DFT results

Compound, Symmetry, Case, Method, Cleavage energy E_cl [J/m2]
monoclinic CaSn2Br6, "C2/m, No. 12", "two-dimensional crystal, 1 ML", rVV10, 0.23